Simulation summary

Crystal  Space group  Case  Functional  Remark  Result
Tl$_4$Y$_3$NpSe$_8$  #166  -  r²SCAN+rVV10 shifted to the HSE06 gap  -  refractive index for 589 nm light polarised normal to the c axis 3.09; refractive index along the c axis at 589 nm 2.97
MgZnSe$_2$  #122  point defect $\mathrm{Li_{Zn}}$  DD-RSH-CAM  further charges may be stable  (+/-) thermodynamic transition level above the valence band edge 0.64 eV; (+/-) thermodynamic transition level below the conduction band edge 3.20 eV